Calculated properties

With PBE+D3(BJ), we obtain for Br2HMgNa in P2/m, monoclinic a unit-cell volume of 104.4 Å³ and a number of formula units Z of 1.

Calculations on Th2Al2Se in R-3m with r²SCAN+rVV10 yield a unit-cell volume (hexagonal axes) of 371.6 Å³, a number of formula units Z of 3 and a volume per atom of 24.77 Å³.